AlCo2Si2 in No. 164; r2SCAN; bulk modulus B 197 GPa
TiIr2Pd in P4/mmm; r2SCAN; nearest-neighbour bond length d(Ir–Pd) 2.72 angstrom; nearest-neighbour bond length d(Ti–Ir) 2.72 angstrom
cubic titanium trialuminide, substitutional vanadium on the titanium site, site fraction 1/8; optPBE-vdW; DOS within ~0.4 eV of E_F 0.605 states/eV per atom
K2FeGe3Se8 in P21; r2SCAN+rVV10; ΔE_f -0.64 eV atom⁻¹
InAs/AlAs heterojunction, pseudomorphic on In0.498Ga0.502As(001); HSE06 + spin-orbit coupling; conduction band offset (second layer relative to the first layer) 0.791 eV; valence band offset (first layer relative to the second layer) 0.557 eV; calculated E_g(first layer) 0.317 eV; calculated E_g(second layer) 1.67 eV
praseodymium hexaboride (PrB6) in No. 221; r2SCAN+rVV10; a-axis lattice constant 4.135 angstrom; vs experiment: a = 4.13 Å (cubic, X-ray diffraction)
AgBr6CeK2 in No. 14; r2SCAN+U; spontaneous magnetization 0.035 T
InAl2BN4 in P-42m, +1.2% uniaxial strain along [001]; TASK; calculated direct band gap 3.088 eV